Simulation summary

With r2SCAN+rVV10, we obtain for Th3B2C3 in Cmmm a cell volume (Z = 2) of 250.7 Å³.